Calculated properties

Compound, Symmetry, Theory, Atomic volume [Å³ per atom]
K6H2ICl3, C2/m, r2SCAN+rVV10, 30.8